With r2SCAN+SOC, we obtain for BeHg7SSe7 (P3m1, trigonal) a unit-cell volume of 436.6 Å³ and a number of atoms in the cell of 16. With r²SCAN, we obtain for YIn2BiTe4 (P2/m, monoclinic) a unit-cell volume of 274.3 Å³, a number of formula units Z of 1 and a volume per atom of 34.29 Å³. Calculations on HgZn2SeTe2 (I-4m2, tetragonal) with LDA yield a unit-cell volume (12 atoms) of 322.4 Å³. Calculations on Sr3Ga3TaSi2O14 (P321) with revPBE+D3 yield a unit-cell volume of 307.3 Å³ and a number of formula units Z of 1. Calculations on IrPtSnSb (P3m1, trigonal) with r²SCAN yield a unit-cell volume (Z = 1) of 79.84 Å³. Calculations on AgP3O8 (C2/m, monoclinic) with PBEsol yield a unit-cell volume (Z = 2) of 294.0 Å³ and a volume per atom of 12.25 Å³. Calculations on GaBP2 (Pmc2_1, orthorhombic) with PBEsol yield a unit-cell volume (8 atoms) of 123.3 Å³. Calculations on NaHg2O2I (Cccm, orthorhombic) with r2SCAN+rVV10 yield a unit-cell volume of 510.0 Å³ and a number of atoms in the cell of 24. With r2SCAN+rVV10, we obtain for Co(OH)Cl (P6_3mc, hexagonal) a unit-cell volume (Z = 2) of 98.16 Å³. Calculations on Na5Ru3O10 (C2/m) with r²SCAN yield a unit-cell volume (36 atoms) of 457.6 Å³ and a volume per atom of 12.71 Å³. With PBEsol, we obtain for Hf2Pd (I4/mmm, tetragonal) a unit-cell volume of 112.9 Å³ and a number of atoms in the cell of 6. Calculations on Tl2SnTeO6 (P-31c, trigonal) with r2SCAN+rVV10 yield a unit-cell volume (20 atoms) of 344.2 Å³.